Simulation summary

With PET-OMat-S (machine-learned potential), we obtain for rhombohedral NaSbSe2 [R-3m, No. 166] a unit cell volume (hexagonal axes, 12 atoms) of 317.6 Å³.
With r2SCAN meta-GGA, we obtain for Bi2Al4O9 [Pbam] a cell volume (30 atoms) of 358.2 Å³.